Simulation summary

- Sc3GeN2 [P63/mmc], at: M: r²SCAN, harmonic r2SCAN first phonon gap ω_top/ω_bottom (no gap = 1) 1.1, r2SCAN zero-point vibrational energy 58.8 meV/atom, DFT (r2SCAN) vibrational entropy at T = 298 K 123.6 J/(mol K), DFT-r2SCAN lowest phonon wavenumber at q = M (negative for an imaginary mode) 68 cm⁻¹
- Zr8Co2Zn [C2/m]: DFT (r2SCAN) distance to the convex hull 78 meV/atom, crystal binding energy relative to isolated atoms 5.23 eV per atom, density of states at the Fermi level 0.53 per eV per atom, γ_bare 13.9 mJ/(mol K²), mass per unit volume 6.86 g/cm^3
- Sc2RuNi [P4/mmm]: DFT-PBEsol entropy S at T = 298.15 K 122.56 J/(mol K)
- BiGaSeO6 [P-31c]: DFT (r2SCAN) heat capacity at constant volume (50 K) 29.7 J/(mol K), heat capacity at constant volume (100 K) 66.6 J/(mol K), heat capacity at constant volume (200 K) 128.7 J/(mol K), heat capacity at constant volume (298 K) 166.5 J/(mol K), heat capacity at constant volume (600 K) 206.1 J/(mol K), heat capacity at constant volume (1000 K) 217.8 J/(mol K)
- amorphous Si0.66Al0.14Ti0.12B0.08Ox: r²SCAN+rVV10 (remark: a learned potential made the glass) S_vib at T = 300 K 1.73 k_B per atom, zero-point vibrational energy (ZPVE) 101 meV/atom
- MgP2 [I4122]: PET-OMAD-S (machine-learned potential) lowest ω_opt(Γ) (< 0 if imaginary) 106.9 cm⁻¹, coefficient of linear expansion at 300 K averaged over the three principal axes 4.307 ppm/K, Gruneisen gamma at 300 K 0.347, constant-pressure heat capacity (Cp) at 300 K 64.74 J/(mol K), entropy S at T = 298.15 K 76.08 J/(mol K)
- VCo4Al5 [P4/mmm]: DFT (r2SCAN) crystal binding energy relative to isolated atoms 4.63 eV per atom, density of states at the Fermi level 0.19 per eV per atom, γ_bare 4.6 mJ/(mol K²), mass per unit volume 5.81 g/cm^3
- Ba2AgHfSe5 [Cmc21]: r²SCAN+rVV10 distance to the convex hull 84 meV/atom, crystal binding energy relative to isolated atoms 4.65 eV per atom, density of states at the Fermi level 0.36 per eV per atom, γ_bare 7.74 mJ/(mol K²), mass per unit volume 6.34 g/cm^3, DFT+SOC formation energy -1.562 eV per atom